W3MoS4Se4 [Cm] / PBE+D3(BJ) / volume of the unit cell (24 atoms): 446.6 Å³ / volume per atom: 18.61 Å³
LiBeN [P-6m2] / r2SCAN+rVV10 / volume of the unit cell (Z = 1): 34.23 Å³
BaCaCuZn4Ge3 [P-4m2] / PET-OMat-S (machine-learned potential) / volume of the unit cell (20 atoms): 409.2 Å³ / volume per atom: 20.46 Å³
LaMn$_5$Co$_2$O$_{12}$ [C2/m] / PBE+U / volume of the unit cell: 422.8 Å³ / number of atoms in the cell: 40